r2SCAN+rVV10 predicts that CsGdSiS<sub>4</sub> [P2<sub>1</sub>2<sub>1</sub>2<sub>1</sub>] has a unit cell volume of 746.8 Å³ and a number of formula units Z of 4. DFT (PBE) predicts that VSe [P6<sub>3</sub>/mmc] (remark: not the ground state) has a unit cell volume (4 atoms) of 71.11 Å³. DFT (PBEsol) predicts that K<sub>2</sub>MgO<sub>2</sub> [Immm] has a unit cell volume (Z = 2) of 179.2 Å³ and a volume per atom of 17.92 Å³. DFT (PBEsol) predicts that Y<sub>6</sub>ScBN<sub>8</sub> [P2/m] has a unit cell volume (Z = 1) of 208.3 Å³. r2SCAN+rVV10 gives CuPt-ordered InAlP<sub>2</sub> [R3m] a unit cell volume (hexagonal axes) of 274.2 Å³ and a number of formula units Z of 3. optPBE-vdW gives Al5PtCo2 [I4/mmm] a unit cell volume of 216.7 Å³, a number of atoms in the cell of 16 and a volume per atom of 13.54 Å³. DFT (r2SCAN) predicts that YScCTe [P6<sub>3</sub>mc] has a unit cell volume of 162.8 Å³ and a number of atoms in the cell of 8. DFT (r2SCAN) predicts that SrCuO [Cmcm] has a unit cell volume of 569.5 Å³ and a number of formula units Z of 12. vdW-DF-cx predicts that LiYPtSn [F-43m] has a unit cell volume (16 atoms) of 299.6 Å³. r2SCAN+rVV10 gives LiGeO<sub>2</sub>F [Pnma] a unit cell volume (Z = 4) of 181.2 Å³ and a volume per atom of 9.060 Å³. DFT (PBE) gives 2H-GaSb a unit cell volume of 119.7 Å³ and a number of formula units Z of 2. PET-OMAD-S (machine-learned potential) gives ZnSe [I4/m] a unit cell volume of 426.9 Å³ and a number of formula units Z of 8. EAM (force field) predicts that Pt<sub>4</sub>AuCu [P4/mmm] has a unit cell volume of 88.22 Å³, a number of formula units Z of 1 and a volume per atom of 14.70 Å³. vdW-DF3-opt1 gives Ca<sub>6</sub>ZrSe<sub>8</sub> [Fm-3m] a unit cell volume (60 atoms) of 1578 Å³. PET-OMat-S (machine-learned potential) predicts that Li2CuW2O8 [P-1] has a unit cell volume of 147.7 Å³ and a number of formula units Z of 1. DFT (r2SCAN) predicts that Ba3Fe2O5 [Immm] has a unit cell volume (Z = 2) of 332.7 Å³. DFT (LDA) gives CdO₄S [Cmcm] a unit cell volume of 302.1 Å³ and a number of formula units Z of 4. DFT (r2SCAN) gives MgBeF<sub>4</sub> [I4<sub>1</sub>/amd] a unit cell volume (Z = 4) of 230.9 Å³. MACE-MPA-0 (machine-learned potential) predicts that AlVC<sub>2</sub> [P6<sub>3</sub>mc] has a unit cell volume of 94.25 Å³ and a number of formula units Z of 2. DFT (LDA) predicts that AlBr₄Li [Cmcm] has a unit cell volume (24 atoms) of 610.6 Å³. DFT (LDA) gives Ba2SeH2 [P-3m1] a unit cell volume (5 atoms) of 127.3 Å³. DFT (r2SCAN) gives PrCo₂Ga [P2/m, no. 10] a unit cell volume (8 atoms) of 142.2 Å³. DFT (r2SCAN) predicts that TaOs3SiB [P-62m] has a unit cell volume of 229.3 Å³ and a number of formula units Z of 3. r2SCAN+U gives Y2CoAlO6 [R-3] a unit cell volume (hexagonal axes) of 303.6 Å³ and a number of atoms in the cell of 30. DFT (r2SCAN) gives NiPd<sub>3</sub>Pt<sub>2</sub>Si<sub>3</sub> [Amm2] a unit cell volume of 249.2 Å³ and a number of atoms in the cell of 18. MACE-MPA-0 (machine-learned potential) gives AlGa₂InO₆ [R3] a unit cell volume (hexagonal axes, 30 atoms) of 312.1 Å³. vdW-DF3-opt2 gives C<sub>18</sub>H<sub>10</sub>Te<sub>2</sub> [P2<sub>1</sub>/c] a unit cell volume (60 atoms) of 670.3 Å³. r2SCAN+rVV10 gives Sc<sub>2</sub>MgSi<sub>2</sub> [P4/mbm] a unit cell volume (10 atoms) of 185.6 Å³. OFR2 gives Hf2InC MAX phase [P63/mmc] a unit cell volume (Z = 2) of 138.4 Å³. r2SCAN+rVV10 gives HgCd3Se8 [R-3] a unit cell volume (hexagonal axes) of 886.0 Å³, a number of formula units Z of 3 and a volume per atom of 24.61 Å³. rVV10 gives WSnTe<sub>4</sub> [P3m1] a unit cell volume (Z = 1) of 181.8 Å³. DFT (r2SCAN) predicts that Cu<sub>2</sub>ZnZrSe<sub>4</sub> [I-42m] has a unit cell volume of 369.3 Å³ and a number of atoms in the cell of 16.